[r²SCAN] Ba3PdIn in No. 12: net magnetic moment per f.u. = 0.12 μ_B
[WC] manganese aluminum boride MAB phase (remark: other calculations of this phase find no net moment): net magnetic moment per f.u. = 0.67 μ_B
[r2SCAN+rVV10] Y3ScO4(O2)2 in C2/m: net magnetic moment per f.u. = 0.00 μ_B
[r²SCAN] Ta3N4 in No. 15: net magnetic moment per f.u. = 0.00 μ_B
[r²SCAN] Na2AuSn3 in No. 194: net magnetic moment per f.u. = 0.00 μ_B
[r²SCAN] Pb6Nb2S11 in No. 147: net magnetic moment per f.u. = 0.00 μ_B
[r²SCAN] GdRuOs in No. 74: net magnetic moment per f.u. = 6.2 μ_B
[HSE06] Al2AsS in No. 164: net magnetic moment per f.u. = 0.00 μ_B
[r2SCAN+rVV10] NiSnTe3 in No. 8: net magnetic moment per f.u. = 0.00 μ_B
[r²SCAN] Li2CaIn in No. 225: net magnetic moment per f.u. = 0.00 μ_B
[r2SCAN+rVV10] IrV2S6 in No. 2: net magnetic moment per f.u. = 0.00 μ_B
[PBEsol] Fe2NiPb in No. 216 (remark: another spin order may be lower): net magnetic moment per f.u. = 5.26 μ_B
[PBEsol] Ca3Sc4O9 in No. 12: net magnetic moment per f.u. = 0.00 μ_B
[r²SCAN] Ba8Ru3N8 in No. 12: net magnetic moment per f.u. = 0.00 μ_B
[r²SCAN] Sc3As2Te in No. 12: net magnetic moment per f.u. = 0.00 μ_B
[r2SCAN+U] LiNiNbO4 in No. 95 (remark: the magnetic order is undecided): net magnetic moment per f.u. = 2.00 μ_B
[r²SCAN] Be2BPN4 in No. 7: net magnetic moment per f.u. = 0.00 μ_B
[r2SCAN+rVV10] Cr2InAs3 in No. 164: net magnetic moment per f.u. = 0.00 μ_B
[r²SCAN] YNiRhIn in No. 216: net magnetic moment per f.u. = 0.57 μ_B
[LDA] CrRh2Pt3 in No. 8: net magnetic moment per f.u. = 0.00 μ_B
[PBE] BaCr(BO3)(CO3) in No. 161: net magnetic moment per f.u. = 0.00 μ_B
[HSE06] Fe3Ge in No. 223: net magnetic moment per f.u. = 8.45 μ_B
[r2SCAN+rVV10] CrSn3P4 in No. 13: net magnetic moment per f.u. = 0.00 μ_B
[RPBE] Ti2NbVO8 in No. 35 (remark: another spin order may be lower): net magnetic moment per f.u. = 1.98 μ_B